Calculated properties

Calculations on cubic TiAg in Pm3̄m, no. 221 with PBEsol yield a unit-cell volume of 33.77 Å³ and a number of atoms in the cell of 2.
With rigid-ion Morse (force field), we obtain for TiSiO4 in F222 a unit-cell volume (48 atoms) of 782.4 Å³.
With r2SCAN+rVV10, we obtain for AcI3 in P63/m a unit-cell volume of 334.5 Å³, a number of atoms in the cell of 8 and a volume per atom of 41.81 Å³.
Calculations on Pb2YNbO6 in C2/m with r2SCAN yield a unit-cell volume (20 atoms) of 287.8 Å³ and a volume per atom of 14.39 Å³.
Calculations on Mg2SnS3O in Cm with PBEsol yield a unit-cell volume of 298.3 Å³ and a number of atoms in the cell of 14.
With LDA, we obtain for cubic Ga₄SbAs₃ in P4̄3m, no. 215 a unit-cell volume of 188.5 Å³ and a number of formula units Z of 1.
Calculations on trigonal Sn₅S₂Se₈ in P3̄m1, no. 164 with optB88-vdW yield a unit-cell volume of 399.8 Å³ and a number of formula units Z of 1.
With PET-OMAD-S (machine-learned potential), we obtain for tetragonal SnGeS₄ in I4̄, no. 82 a unit-cell volume of 306.3 Å³, a number of formula units Z of 2 and a volume per atom of 25.53 Å³.